Simulation summary

Y2B2O (R-3m) | r2SCAN meta-GGA | exothermicity of the reaction with Mg(s): 0.21 eV per Mg atom | first-stage gravimetric Mg uptake capacity: 3.8 %
Hf₃Pd₂In₃ (#189) | r2SCAN meta-GGA (remark: the crystal is unstable) | exothermicity of the reaction with Mg(s): 0.54 eV per Mg atom